First-principles data

formula	space group	system	theory	remark	result
Tl3CeSb2Se6	C2/m	-	r2SCAN+rVV10	-	conduction-band effective mass 0.22 m_e
AlSn3Sr	I4mm	-	DFT-r2SCAN	-	real part of the dielectric function at 633 nm 2.4; Im(ε) at 633 nm 25
AgAsSr	P6_3/mmc	-	DFT-r2SCAN	-	hull distance 0.0 meV atom⁻¹; cohesive energy per atom 3.43 eV/atom; D_calc 6.01 g/cm^3
AmF8Ra2	C2/m	-	DFT-r2SCAN	-	average QTAIM atomic volume of Ra 26.0 Å³; average QTAIM atomic volume of Am 15.3 Å³; average QTAIM atomic volume of F 14.4 Å³
h-BN	P6_3/mmc	Ni-on-B substitution (Ni_B)	DFT-HSE06	-	(0/+) level relative to the valence band maximum 0.61 eV; (0/+) level's depth below the conduction band minimum 4.91 eV; (-/0) level relative to the valence band maximum 2.45 eV; (-/0) level's depth below the conduction band minimum 3.06 eV; (2-/-) level relative to the valence band maximum 5.43 eV; (2-/-) level's depth below the conduction band minimum 0.09 eV
GaGd4S9Sb	Aea2	-	r2SCANh	-	enthalpy of formation -1.81 eV/atom
Ge4Mg3Pt4	Immm	-	DFT-r2SCAN	-	imaginary part of the interband dielectric function at 3 eV 11; imaginary part of the interband dielectric function at 5 eV 7.2
V2AuGa	P4/mmm	-	DFT-r2SCAN	-	intensity reflection coefficient at 450 nm 54 %; intensity reflection coefficient at 550 nm 49 %; intensity reflection coefficient at 633 nm 46 %; intensity reflection coefficient at 650 nm 46 %
Mn3B	Pnma	-	MACE-MPA-0 (machine-learned potential)	-	lowest q = 0 optical phonon frequency ν_opt (minus sign if imaginary) 126.8 cm^-1
Al10O16Zn	R3m	-	DFT-r2SCAN	without LO-TO splitting	top zone-centre optical mode 891 cm^-1
Fe3Al2B2	P2/m	-	DFT-r2SCAN	-	closest B–B contact distance 1.78 angstrom; minimum Fe–B interatomic distance 2.00 angstrom; minimum Al–B interatomic distance 2.26 angstrom
Cs7GaAs2	Immm	wavelength: 555, thickness: 200	r2SCAN, from the optical spectrum	-	free-carrier plasma energy 1.61 eV
LiAl(IO3)4	P-1	-	r2SCAN with spin–orbit coupling	-	valence-band spin splitting 0.00 meV; spin-splitting parameter α of the valence band 0.00 eV Å; spin splitting ΔCB 0.00 meV; spin-splitting strength α in the conduction band 0.00 eV Å
Pb2NbO2(SeO3)2Cl	P21	(10-2) surface, ending in O (out of OSe) over Se (out of OSe) and O, from the bulk band edges	DFT-HSE06	-	E_vac − E_VBM 7.47 eV
BiLa3N	Pm-3m	-	r2SCAN+rVV10	-	elastic stiffness constant C11 145 GPa; elastic stiffness constant C12 43.6 GPa; elastic stiffness constant C44 37.2 GPa
CTi2Zn2	R-3m	-	DFT-r2SCAN	-	Zn NQCC (absolute value) 13.7 MHz; highest Zn NQR frequency 4.11 MHz; Vzz(C) 0.47 ×10²¹ V/m²; EFG asymmetry (C) 0.00
ordered In0.5Ga0.5P0.5Sb0.5	I2_12_12_1	neutral In-on-P antisite defect (In_P), 32-atom supercell, referenced to the pure elements	DFT-r2SCAN	-	defect formation energy 1.94 eV
Mg2TiSiN4	Pmn21	-	DFT-HSE06	-	theoretical energy band gap 4.07 eV
NbSe4W	Cm	-	DFT (LDA)	-	density of electronic states g(E) within roughly 0.2 eV on either side of the Fermi level 0.505 states/eV per atom
Tl2NbSCl5	I4mm	-	r2SCAN+rVV10	-	minimum Nb–S interatomic distance 2.20 angstrom; minimum Nb–Cl interatomic distance 2.40 angstrom; minimum Tl–Cl interatomic distance 3.40 angstrom
Cu2NbS4Tl	Ama2	-	DFT-r2SCAN	-	hull distance 0.0 meV atom⁻¹; cohesive energy per atom 4.27 eV/atom; D_calc 4.90 g/cm^3; formation energy with SOC -0.731 eV/atom
BiO2Y2	I4/mmm	T = 600 K	DFT-r2SCAN	-	median speed of the phonons responsible for heat conduction along the hardest heat-flow direction 1.7 km s⁻¹; median phonon scattering time for heat-carrying modes in the direction of poorest heat conduction 6.3 ps
ordered Rb0.5Li0.5HgF4	P-1	-	DFT-r2SCAN	-	average QTAIM atomic volume of Rb 25.9 Å³; average QTAIM atomic volume of Li 3.4 Å³; average QTAIM atomic volume of Hg 16.9 Å³; average QTAIM atomic volume of F 15.9 Å³
Ag2CaIn3	Immm	-	DFT-r2SCAN	-	PDOS(EF) of calcium 3d orbitals per eV per atom of Ca 0.41; PDOS(EF) of silver 4d orbitals per eV per atom of Ag 0.049; PDOS(EF) of indium 5s orbitals per eV per atom of In 0.065; PDOS(EF) of indium 5p orbitals per eV per atom of In 0.45
NaCl-type HgSe	-	-	DFT-r2SCAN	-	intensity reflection coefficient at 450 nm 52 %; intensity reflection coefficient at 550 nm 46 %; intensity reflection coefficient at 633 nm 39 %; intensity reflection coefficient at 650 nm 36 %
MgPtSi	Pnma	-	DFT-r2SCAN	-	shear modulus of elasticity 43.3 GPa; Young modulus 117 GPa; ν 0.35; D_calc 8.56 g/cm^3; bulk modulus under hydrostatic loading 129 GPa; universal anisotropy index A^U 1.0
ordered Bi2Te1.5Se1.5	R3m	-	r2SCAN+rVV10	-	magnetization M 0.00 μ_B/atom
Li6Y(BO3)3	P21/c	-	DFT-r2SCAN	-	hull distance 5 meV atom⁻¹; cohesive energy per atom 5.71 eV/atom; D_calc 2.73 g/cm^3
Al2Au7Cu2	C2/m	-	DFT-r2SCAN	-	ρ × λ (worst axis) 15.5 ×10⁻¹⁶ Ω m²
MgGa2TeSe3	P1	-	r2SCAN+rVV10	-	elastic stiffness constant C44 31.2 GPa; elastic stiffness constant C55 31.5 GPa; elastic stiffness constant C66 25.2 GPa; elastic stiffness constant C14 1.1 GPa; elastic stiffness constant C15 -3.5 GPa; elastic stiffness constant C16 3.4 GPa
Sn6PdSe2	P-62m	-	WC	-	density of electronic states g(E) within roughly 0.2 eV on either side of the Fermi level 0.419 states/eV per atom
AlFe2Si	Pm-3m	-	DFT-r2SCAN	-	Vzz(Fe) 0.20 ×10²¹ V/m²; EFG asymmetry (Fe) 0.00